Computed values

When CaGa in Pnma is calculated with DFT (r2SCAN), the states at the Fermi level per eV per atom of its element (Ca 3d) is 0.43, the states at the Fermi level per eV per atom of its element (Ga 4s) is 0.027 and the states at the Fermi level per eV per atom of its element (Ga 4p) is 0.65.
We ran DFT (r2SCAN) on Mn3Co4As in I4/mmm and found that its states at the Fermi level per eV per atom of its element (Mn 3d) is 0.39, its states at the Fermi level per eV per atom of its element (Co 3d) is 0.37, its states at the Fermi level per eV per atom of its element (As 4s) is 0.045 and its states at the Fermi level per eV per atom of its element (As 4p) is 0.10.
We ran DFT (r2SCAN) on Nb2Pd9Zn in P4/mmm and found that its states at the Fermi level per eV per atom of its element (Nb 4d) is 0.79, its states at the Fermi level per eV per atom of its element (Pd 4d) is 0.078 and its states at the Fermi level per eV per atom of its element (Zn 3d) is 0.001.
We ran DFT (r2SCAN) on La3Y2Co2 in C2/m and found that its states at the Fermi level per eV per atom of its element (La 5d) is 0.98, its states at the Fermi level per eV per atom of its element (La 4f) is 0.11, its states at the Fermi level per eV per atom of its element (Y 4d) is 1.04 and its states at the Fermi level per eV per atom of its element (Co 3d) is 0.39.
When CaPtAgAl5 in Imm2 is calculated with DFT (r2SCAN), the states at the Fermi level per eV per atom of its element (Ca 3d) is 0.21, the states at the Fermi level per eV per atom of its element (Pt 5d) is 0.15, the states at the Fermi level per eV per atom of its element (Ag 4d) is 0.048 and the states at the Fermi level per eV per atom of its element (Al 3p) is 0.24.
When V4GaGeN2 in P-6m2 is calculated with DFT (r2SCAN), the states at the Fermi level per eV per atom of its element (V 3d) is 0.86, the states at the Fermi level per eV per atom of its element (Ga 4s) is 0.025, the states at the Fermi level per eV per atom of its element (Ga 4p) is 0.14, the states at the Fermi level per eV per atom of its element (Ge 4s) is 0.022, the states at the Fermi level per eV per atom of its element (Ge 4p) is 0.16 and the states at the Fermi level per eV per atom of its element (N 2p) is 0.074.
When Heusler LiAg2Sn in Fm-3m is calculated with DFT (r2SCAN), the states at the Fermi level per eV per atom of its element (Ag 4d) is 0.052, the states at the Fermi level per eV per atom of its element (Sn 5s) is 0.050 and the states at the Fermi level per eV per atom of its element (Sn 5p) is 0.56.
We ran DFT (r2SCAN) on Mo2CrSi in P42/mmc and found that its states at the Fermi level per eV per atom of its element (Mo 4d) is 0.51, its states at the Fermi level per eV per atom of its element (Cr 3d) is 0.61 and its states at the Fermi level per eV per atom of its element (Si 3p) is 0.13.
We ran r2SCAN+rVV10 on Cu2ZnGeTe3S in Cm and found that its states at the Fermi level per eV per atom of its element (S 3p) is 0.009.
We ran DFT (r2SCAN) on Dy2PdGe6 in Cmce and found that its states at the Fermi level per eV per atom of its element (Dy 5d) is 0.32, its states at the Fermi level per eV per atom of its element (Pd 4d) is 0.15, its states at the Fermi level per eV per atom of its element (Ge 4s) is 0.019 and its states at the Fermi level per eV per atom of its element (Ge 4p) is 0.11.
When EuBe2P2 in P-3m1 is calculated with DFT (r2SCAN), the states at the Fermi level per eV per atom of its element (Eu 5d) is 0.11, the states at the Fermi level per eV per atom of its element (Eu 4f) is 0.78 and the states at the Fermi level per eV per atom of its element (P 3p) is 0.054.
We ran DFT (r2SCAN) on CoNi4Ir2 in C2/m and found that its states at the Fermi level per eV per atom of its element (Co 3d) is 0.68, its states at the Fermi level per eV per atom of its element (Ni 3d) is 0.86 and its states at the Fermi level per eV per atom of its element (Ir 5d) is 0.78.
When Dy7Ir2Te2 in Imm2 is calculated with DFT (r2SCAN), the states at the Fermi level per eV per atom of its element (Dy 5d) is 0.70, the states at the Fermi level per eV per atom of its element (Ir 5d) is 0.22, the states at the Fermi level per eV per atom of its element (Te 5s) is 0.008 and the states at the Fermi level per eV per atom of its element (Te 5p) is 0.049.
We ran DFT (r2SCAN) on Sr2ScNi3As4 in P-4m2 and found that its states at the Fermi level per eV per atom of its element (Sr 4d) is 0.12, its states at the Fermi level per eV per atom of its element (Sc 3d) is 0.42, its states at the Fermi level per eV per atom of its element (Ni 3d) is 0.70, its states at the Fermi level per eV per atom of its element (As 4s) is 0.022 and its states at the Fermi level per eV per atom of its element (As 4p) is 0.25.
We ran DFT (r2SCAN) on Mg8RhBi2 in C2/m and found that its states at the Fermi level per eV per atom of its element (Rh 4d) is 0.39, its states at the Fermi level per eV per atom of its element (Bi 6s) is 0.019 and its states at the Fermi level per eV per atom of its element (Bi 6p) is 0.12.
When Hf7Co2Bi2 in Imm2 is calculated with DFT (r2SCAN), the states at the Fermi level per eV per atom of its element (Hf 5d) is 0.82, the states at the Fermi level per eV per atom of its element (Co 3d) is 0.58, the states at the Fermi level per eV per atom of its element (Bi 6s) is 0.015 and the states at the Fermi level per eV per atom of its element (Bi 6p) is 0.29.